Simulation summary

- Rb4SnO4 (P-1): ensemble Monte Carlo (on r²SCAN's valleys corrected by HSE06) peak electron drift velocity at 600 K 1.057 10⁷ cm/s, applied field at 600 K needed to bring electrons to 90% of their highest drift velocity 520 kV/cm, Monte Carlo electron mobility along the field at 600 K 18 cm²/(V s), average electron energy at 100 kV/cm and 600 K 0.085 eV, mean electron velocity over the first 50 nm of travel (E = 100 kV/cm, T = 600 K) 0.18 10⁷ cm/s, drift velocity of electrons at 600 K in an electric field of 100 kV/cm 0.18 10⁷ cm/s